DFT results

compound  space group  measured  method  remark  result
AgTaO2F2  P21/m  -  r2SCAN  -  frequency of the highest phonon mode 926 cm-1; highest Γ-point LO phonon wavenumber 917 cm-1; centroid of the phonon DOS 290 cm-1; Debye temp. (from avg. phonon frequency) 556 K; largest phonon band gap 57 cm-1; energy of zero-point lattice vibrations 53.9 meV/atom
Al₂TeS₄  I4/m  -  r2SCAN  -  frequency of the highest phonon mode 531 cm-1; centroid of the phonon DOS 247 cm-1; Debye temp. (from avg. phonon frequency) 474 K; largest phonon band gap 34 cm-1; energy of zero-point lattice vibrations 46.0 meV/atom; isochoric specific heat capacity (298 K) 0.489 J g⁻¹ K⁻¹
Co₁₀Ge₃O₁₆  R-3m  -  r²SCAN+U  -  frequency of the highest phonon mode 746 cm-1; centroid of the phonon DOS 350 cm-1; Debye temp. (from avg. phonon frequency) 672 K; largest phonon band gap 22 cm-1; energy of zero-point lattice vibrations 65.2 meV/atom; isochoric specific heat capacity (298 K) 0.528 J g⁻¹ K⁻¹
cubic cesium silver indium chloride  -  -  r²SCAN+rVV10  -  frequency of the highest phonon mode 301 cm-1; centroid of the phonon DOS 118 cm-1; Debye temp. (from avg. phonon frequency) 226 K; largest phonon band gap 20 cm-1; energy of zero-point lattice vibrations 21.9 meV/atom; isochoric specific heat capacity (298 K) 0.343 J g⁻¹ K⁻¹
tantalum dioxide  Pbca  -  r2SCAN  may be too low, without LO-TO splitting  frequency of the highest phonon mode 790 cm-1
Sr₂CaTeO₆  R-3  -  r2SCAN  -  frequency of the highest phonon mode 749 cm-1; highest Γ-point LO phonon wavenumber 749 cm-1; centroid of the phonon DOS 324 cm-1; Debye temp. (from avg. phonon frequency) 622 K; largest phonon band gap 124 cm-1; energy of zero-point lattice vibrations 60.3 meV/atom
γ-SeO2  Pmc21  -  r²SCAN+rVV10  -  frequency of the highest phonon mode 958 cm-1; highest Γ-point LO phonon wavenumber 958 cm-1; centroid of the phonon DOS 362 cm-1; Debye temp. (from avg. phonon frequency) 695 K; largest phonon band gap 136 cm-1; energy of zero-point lattice vibrations 67.4 meV/atom
cadmium telluride  P6₄22  CdTe (F-43m): Debye temperature 162 K; CdTe (zincblende, F-43m): zone-centre LO phonon 168 cm⁻¹ (300 K, FIR reflectivity and Raman)  r²SCAN+rVV10  -  frequency of the highest phonon mode 172 cm-1; highest Γ-point LO phonon wavenumber 168 cm-1; centroid of the phonon DOS 96 cm-1; Debye temp. (from avg. phonon frequency) 184 K; largest phonon band gap 0 cm-1; energy of zero-point lattice vibrations 17.8 meV/atom
Ga₂GeO₄F₂  Pnma  -  r2SCAN  -  frequency of the highest phonon mode 857 cm-1; highest Γ-point LO phonon wavenumber 856 cm-1; centroid of the phonon DOS 388 cm-1; Debye temp. (from avg. phonon frequency) 745 K; largest phonon band gap 82 cm-1; energy of zero-point lattice vibrations 72.2 meV/atom
Na₂ZrSe₃  C2/m  -  r2SCAN  -  frequency of the highest phonon mode 260 cm-1; highest Γ-point LO phonon wavenumber 260 cm-1; centroid of the phonon DOS 140 cm-1; Debye temp. (from avg. phonon frequency) 269 K; largest phonon band gap 0 cm-1; energy of zero-point lattice vibrations 26.1 meV/atom
vacancy-ordered double perovskite cesium tellurium iodide  -  -  r²SCAN+rVV10  -  frequency of the highest phonon mode 180 cm-1; highest Γ-point LO phonon wavenumber 179 cm-1; centroid of the phonon DOS 66 cm-1; Debye temp. (from avg. phonon frequency) 126 K; largest phonon band gap 37 cm-1; energy of zero-point lattice vibrations 12.2 meV/atom
CrAsSe₃  Pnma  -  r²SCAN+rVV10  -  frequency of the highest phonon mode 290 cm-1; highest Γ-point LO phonon wavenumber 289 cm-1; centroid of the phonon DOS 164 cm-1; Debye temp. (from avg. phonon frequency) 314 K; largest phonon band gap 0 cm-1; energy of zero-point lattice vibrations 30.4 meV/atom